Simulation summary

Calculations on A-lanthanum oxide with LDA yield a unit cell volume of 77.92 Å³ and a number of atoms in the cell of 5.
Calculations on Ta2Ba3O8 (R-3m, no. 166) with r2SCANh yield a volume of the conventional unit cell (hexagonal axes) of 679.4 Å³, a number of atoms in the cell of 39 and a volume per atom of 17.42 Å³.